Within r2SCAN+rVV10, Si2Te3 (space group P-31m) is found to have an E_exf of 19.9 meV/Å², a per-atom exfoliation energy of 79 meV/atom, an exfoliation energy from a more stable stacking of 20.8 meV/Å², a monolayer density of states at the Fermi level of 0.48 per eV per atom and a monolayer WF of 4.75 eV.
Sc₄Y(110) surface (space group I4/mmm) (film 4.7 angstroms in thickness) was studied in HISS (remark: doubtful: it includes the strain energy of another functional's geometry), where its specific surface energy equals 1.0 J/m².
MoCs₂Br₅I (space group I4mm) (using the Rb₂MoBr₅I cell parameters) was studied in hybrid DFT (HSE06), where its max. atomic spin moment m_s equals 1.750 μ_B.
Within r2SCAN+rVV10, harmonic, SnSbP (space group Pbam) is found to have a minimum optical phonon frequency at q = 0 (r2SCAN, imaginary given as negative) of 27 1/cm, a highest zone-centre mode frequency from r²SCAN, neglecting LO–TO splitting of 321 1/cm, a min. cell-doubling phonon freq. (r2SCAN, imaginary as negative) of 18 1/cm, a phonon ω_min (r2SCAN, negative if imaginary, else 0) of 0 1/cm, a maximum phonon energy ħω_max (r²SCAN) of 326 1/cm and a mean vibrational frequency from the r²SCAN functional of 166 1/cm.
Within DFT (PBEsol), wolframite-type ScTaO4 (space group P2/c) (remark: without LO-TO splitting) is found to have a top zone-centre optical mode of 816 1/cm.
Within DFT (r2SCAN), La2Pd4SnP3 (space group P-4m2) is found to have a mean atoms-in-molecules (AIM) basin volume for La of 21.0 Å^3, a mean atoms-in-molecules (AIM) basin volume for Pd of 18.4 Å^3, a mean atoms-in-molecules (AIM) basin volume for Sn of 19.7 Å^3 and a mean atoms-in-molecules (AIM) basin volume for P of 18.5 Å^3.
Within DFT (r2SCAN), Pt₅SrP₂ (space group Immm) is found to have a ρλ along the worst axis of 21.7 ×10⁻¹⁶ Ω m².
AuCoV₆ (space group Pm3̄) was studied in DFT (r2SCAN), where its volume magnetization μ_0M equals 0.050 T and its spin polarization at the Fermi level equals -2 %.
Within SOGGA11, Ni₃Ca (space group R3̄m) is found to have a D(E) averaged from about 0.4 eV below to about 0.4 eV above E_F of 1.190 states/eV per atom, a spin polarisation near the Fermi level of -20.76 % and a max. atomic spin moment m_s of 0.307 μ_B.
alpha-diplatinum silicide was studied in HISS, where its D(E) averaged from about 0.2 eV below to about 0.2 eV above E_F equals 0.194 states/eV per atom and its Fermi velocity averaged over the Fermi surface equals 13.12 10⁵ m/s.
Cu₃ErBa₂O₆ (space group P4/mmm) was studied in DFT (r2SCAN), where its one-dimensional rms displacement of Ba atoms at 298 K equals 0.087 Å, its one-dimensional rms displacement of Er atoms at 298 K equals 0.072 Å, its one-dimensional rms displacement of Cu atoms at 298 K equals 0.086 Å and its one-dimensional rms displacement of O atoms at 298 K equals 0.095 Å.
Within PBEsol+D3, B₂Al₂P₃Sb (space group Cm) is found to have a V/N of 17 Å³/atom.